Computed values

Formula & Space group & Case & Method & Remark & Result \\
\hline
InCrF6 & R-3 & - & r2SCAN+U & - & m$_{n}$* parallel to the (001) plane 2.2 mₑ; electron effective mass m$_{e}$* along the c direction 1.4 mₑ \\
Y$_{2}$Se$_{3}$ & R$\bar{3}$c & constrained to the La$_{2}$Se$_{3}$ lattice & PBEsol & - & lowest q = 0 optical phonon frequency ν$_{opt}$ (minus sign if imaginary) 71.19 cm^-1; orientationally averaged electronic relative permittivity ε$_{r}$,∞ 6.943; zero-frequency electronic refractive index (directional average) 2.635; birefringence n$_{∥}$ − n$_{⊥}$ relative to the optic axis -0.007 \\
La2FeAlO6 & R-3 & - & r2SCAN+U & - & avg. Bader charge (La) 2.15 e; avg. Bader charge (Fe) 1.91 e; avg. Bader charge (Al) 2.59 e; avg. Bader charge (O) -1.47 e \\
Zn$_{4}$Al$_{4}$Sb$_{3}$AsTe$_{4}$ & Pm & - & r2SCAN+rVV10 & - & modulus of rigidity 29 GPa; modulus of elasticity 75 GPa \\
Na$_{3}$Tl$_{3}$CoO$_{8}$ & R$\bar{3}$m & - & r2SCAN & - & μ_0M_s 0.058 T \\
C$_{4}$H$_{6}$Cl$_{4}$Cu$_{4}$N$_{4}$ & P2$_{1}$/c & - & r2SCAN+rVV10 shifted to the HSE06 gap & - & long-wavelength limit of the optical refractive index n$_{∞}$ 2.47; optical dielectric constant 6.12; n(589 nm) 1.58; double refraction at long wavelengths 0.392; Δn(589 nm) 0.291; direct absorption onset at α = 1 μm⁻¹ 1.34 eV \\
In$_{5}$Sn$_{2}$Bi$_{5}$(20$\bar{1}$) surface & C2/m & - & RPBE & - & surface energy 0.17 J/m² \\
Fe(110) on TaN-ended Ta2N(−12−11) (ε-Fe2N structure) & - & - & r2SCAN+rVV10 & this method failed its lab check & interfacial work of separation 4.16 J/m²; W$_{ad}$ (capped at 2γ_metal) 4.16 J/m²; Young–Dupré contact angle 62 deg \\
AgCuSe$_{2}$ & C2/m & - & r2SCAN & - & 450 nm reflectance 46 %; 550 nm reflectance 50 %; 633 nm reflectance 55 %; 650 nm reflectance 56 % \\
Sr$_{5}$Mo$_{2}$N$_{7}$ & P$\bar{1}$ & - & MPB, on r2SCAN with the gap of HSE06 & - & shortest anomalous-dispersion wavelength λ$_{min}$ of a waveguide 846 nm \\
La$_{2}$Zn$_{5}$Ge$_{3}$ & Ibam & - & r2SCAN & - & EFG tensor eigenvalue V$_{zz}$ for La 4.23 ×10²¹ V/m²; quadrupole asymmetry parameter for lanthanum 0.13; La quadrupolar coupling magnitude 21.1 MHz; highest zero-field quadrupole resonance frequency of the La nuclei 4.51 MHz \\
orthorhombic ZnAs & - & - & HSE06 + SOC & - & Seebeck tensor component S$_{aa}$ at 600 K without doping -304 uV/K; Seebeck tensor component S$_{aa}$ at 900 K without doping -218 uV/K; intrinsic S$_{bb}$(600 K) -452 uV/K; intrinsic S$_{bb}$(900 K) -316 uV/K; intrinsic c-axis thermopower at 600 K 55 uV/K; intrinsic c-axis thermopower at 900 K 47 uV/K \\
Mg$_{5}$Pd$_{4}$Sn & P4/mmm & - & r2SCAN & - & product of resistivity and electron mean free path along the least favourable axis 17.0 ×10⁻¹⁶ Ω m² \\
TaPd$_{2}$Au & I4/mmm & - & PET-OMat-S (machine-learned potential) & without LO-TO splitting & maximum zone-center phonon frequency (no LO-TO splitting) 185 cm^-1 \\
GaSe$_{0.636}$Te$_{0.364}$ & P6$_{3}$/mmc & random solid solution & r2SCAN+rVV10 & - & ΔE$_{f}$ -0.57 eV per atom \\
Mg2Pt9Au & P4/mmm & - & r2SCAN & - & Pt 5d projected DOS at the Fermi level (states/eV per Pt atom) 0.92; Au 5d projected DOS at the Fermi level (states/eV per Au atom) 0.24 \\
Hf$_{2}$NiPdCu$_{2}$Ga$_{2}$ & P$\bar{4}$m2 & - & r2SCAN & - & density of states at the Fermi energy 0.33 per eV per atom \\
AlP & P42/mnm & - & r2SCAN & - & average QTAIM atomic volume of Al 6.4 Å³; average QTAIM atomic volume of P 36.6 Å³ \\
SrRh$_{2}$(SeO$_{3}$)$_{4}$ & P2/m & T = 300 K & r2SCAN & - & phonon frequency below which 50% of the heat is carried for a grain size of 100 nm 75 cm^-1; phonon frequency below which 90% of the heat is carried for a grain size of 100 nm 230 cm^-1 \\
Ti$_{3}$CuAl$_{2}$(001) surface & P2/m & slab thickness = 20.5 Å & r2SCAN+D3(BJ)-ATM & - & surface energy 2.14 J/m² \\
Ba$_{3}$Ir & Cmmm & - & r2SCAN+rVV10 & - & E$_{coh}$ per atom 3.69 eV per atom; density ρ 5.15 g cm⁻³ \\
LaCuAuGe2 & I-4m2 & - & PBEsol & - & calculated E$_{g}$ 0.00 eV \\
LaPdPt$_{3}$Al$_{3}$ & P2/m & - & WC & doubtful: it includes the strain energy of another functional's geometry & ΔH$_{mix}$ relative to LaPt$_{4}$Al$_{3}$ (R$\bar{3}$m) and LaPd$_{4}$Al$_{3}$ (R$\bar{3}$m) 22.57 meV per atom \\
chalcopyrite-type ZnSiP$_{2}$ & - & Ru-on-Zn substitution (Ru$_{Zn}$), Ru doping level: 25% & r2SCAN & - & cell length a 5.400 Å; length of lattice vector c 10.28 Å; average bond length at the dopant site (4 nearest neighbors) 2.271 Å; per-atom volume change ΔV/V$_{0}$ -0.992 % \\